DFT results

r²SCAN+rVV10 predicts that orthorhombic Cs2TiS3 (space group Cmcm) has a total magnetic moment per formula unit of 0.00 μB.
r²SCAN+U predicts that orthorhombic U3O7F (space group Amm2) has a total magnetic moment of 0.00 μB per formula unit.
DFT (r2SCAN) gives tetragonal CaLa2Cu2ZnSb4 (space group I-42d) a net magnetic moment of 0.00 μB/formula unit.
rMS-RPBEl predicts that tetragonal Ti2Ag3 (space group P4/nmm) (remark: other calculations of this phase find no net moment) has a total magnetic moment of 0.67 μB per formula unit.
hybrid DFT (HSE06) gives tetragonal Sr2NbRuO6 (space group I4/m) a total magnetic moment per formula unit of 1.0 μB.
r²SCAN+rVV10 predicts that Heusler ScPd2Sn has a net moment per formula unit of 0.00 μB.
PBE+U predicts that rhombohedral CaNb2V2O11 (space group R-3m) has a total magnetic moment of 0.00 μB per formula unit.
PBE+U predicts that monoclinic Sr6MnNb2O12 (space group C2/m) (remark: another spin order may be lower) has a total spin moment per formula unit of 5.00 μB.
hybrid DFT (HSE06) predicts that monoclinic NaPS3 (space group Cc) has a total spin moment per formula unit of 0.00 μB.
DFT (PBEsol) predicts that B2 UAs has a magnetic moment of 2.63 μB/formula unit.
r²SCAN+rVV10 predicts that hexagonal ZnTiO3 has a magnetic moment of 0.00 μB/formula unit.
DFT (r2SCAN) gives orthorhombic FeCo6Pd (space group Pmm2) (remark: another spin order may be lower) a net magnetic moment of 13.76 μB/formula unit.
r²SCAN+rVV10 gives tetragonal Cu4CrSe5 (space group P4/mmm) a total magnetic moment of 0.00 μB/formula unit.
DFT (r2SCAN) predicts that orthorhombic Tm2InTe (space group Cmcm) (remark: 4f moments left out) has a total magnetic moment of 0.00 μB/formula unit.
DFT (r2SCAN) gives tetragonal Ni4Pt5 (space group I4/mmm) a total magnetic moment per formula unit of 4.78 μB.
DFT (r2SCAN) gives Ag2Pd3O9 (space group Cmmm) (remark: the magnetic order is undecided) a magnetic moment of 0.69 μB/formula unit.